Calculated properties

| Crystal | Space group | System | Functional | Remark | Result |
|---|---|---|---|---|---|
| Na2HfSi2O7 | P-1 | O vacancy, site 2i at 0.32 0.78 0.04 | r²SCAN with HSE06 band edges | - | number of unpaired electrons (q = +2) 0.00; number of unpaired electrons (q = 0) 0.00; number of unpaired electrons (q = -1) 1; number of unpaired electrons (q = -2) 0.00 |
| CoSbS | Pbca | N on S's site | r²SCAN with HSE06 band edges | - | number of unpaired electrons (q = 0) 1; number of unpaired electrons (q = -1) 0.00 |
| K2O12P4Sr | I-4, no. 82 | interstitial K (K_i) | r²SCAN with HSE06 band edges | further charges may be stable | number of unpaired electrons (q = +1) 0.00; number of unpaired electrons (q = 0) 1 |
| O4TaTb | C2/c, no. 15 | Ta vacancy (VTa) | r²SCAN with HSE06 band edges | - | number of unpaired electrons (q = +2) 1; number of unpaired electrons (q = +1) 0.00; number of unpaired electrons (q = 0) 1; number of unpaired electrons (q = -1) 2; number of unpaired electrons (q = -5) 0.00 |
| La2WO6 | Pmn21 | W vacancy, site 2a at 0 0.25 0.52 | r²SCAN with HSE06 band edges | - | number of unpaired electrons (q = -6) 0.00 |
| MgN5O2P3Sr | P21/c, no. 14 | Mg vacancy (VMg) | r²SCAN with HSE06 band edges | further charges may be stable | number of unpaired electrons (q = -1) 1; number of unpaired electrons (q = -2) 0.00 |
| BrO4Y3 | Cmcm, no. 63 | substitutional Se impurity at the Br site (SeBr) | r²SCAN with HSE06 band edges | - | number of unpaired electrons (q = +1) 2; number of unpaired electrons (q = 0) 1; number of unpaired electrons (q = -1) 0.00 |
| S2TeZn3 | Cc, no. 9 | S-on-Zn antisite defect (SZn), Wyck. 4a, frac. coords. 0.04 0.4 0.03 | r²SCAN with HSE06 band edges | - | number of unpaired electrons (q = +1) 1; number of unpaired electrons (q = 0) 0.00; number of unpaired electrons (q = -1) 1; number of unpaired electrons (q = -2) 0.00 |
| MoSe6W2 | P-6m2, no. 187 | Se-on-Mo antisite defect (SeMo) | r²SCAN+rVV10 with HSE06 band edges | - | number of unpaired electrons (q = +1) 1; number of unpaired electrons (q = 0) 0.00; number of unpaired electrons (q = -1) 1; number of unpaired electrons (q = -2) 0.00 |
| Ag2HgSnTe2S2 | C2 | N on S's site | r²SCAN+rVV10 with HSE06 band edges | - | number of unpaired electrons (q = 0) 1; number of unpaired electrons (q = -1) 0.00 |
| CsSe3Te | P21/c, no. 14 | substitutional F impurity at the Se site (FSe), site multiplicity 4, Wyckoff letter e, coordinates 0.12 0.6 0.47 | r²SCAN+rVV10 with HSE06 band edges | further charges may be stable | number of unpaired electrons (q = 0) 1; number of unpaired electrons (q = -1) 0.00 |
| Cd2SeTe | P-4m2, no. 115 | substitutional vanadium impurity at the Cd site | r²SCAN+rVV10 with HSE06 band edges | further charges may be stable | number of unpaired electrons (q = +1) 2; number of unpaired electrons (q = 0) 3 |
| Al2As4Ca3 | C2/c, no. 15 | interstitial Al (Al_i) | r²SCAN with HSE06 band edges | - | number of unpaired electrons (q = +3) 0.00; number of unpaired electrons (q = +2) 1; number of unpaired electrons (q = +1) 0.00; number of unpaired electrons (q = 0) 1; number of unpaired electrons (q = -1) 0.00 |
| AgAlMg2Se4 | I-42m, no. 121 | substitutional Li impurity at the Mg site (LiMg) | r²SCAN+rVV10 with HSE06 band edges | further charges may be stable | number of unpaired electrons (q = 0) 1; number of unpaired electrons (q = -1) 0.00 |
| Ba2C2F3O6Y | Pbcn, no. 60 | O vacancy (VO), crystallographic site 8d, x/a = 0.2, y/b = 0.12, z/c = 0.86 | r²SCAN with HSE06 band edges | further charges may be stable | number of unpaired electrons (q = +2) 0.00; number of unpaired electrons (q = +1) 1; number of unpaired electrons (q = 0) 0.00; number of unpaired electrons (q = -1) 1; number of unpaired electrons (q = -2) 0.00 |
| BaO8P2Zn2 | P21/c, no. 14 | substitutional N impurity at the O site (NO), site multiplicity 4, Wyckoff letter e, coordinates 0.23 0.08 0.8 | r²SCAN with HSE06 band edges | - | number of unpaired electrons (q = +1) 2; number of unpaired electrons (q = 0) 1; number of unpaired electrons (q = -1) 0.00 |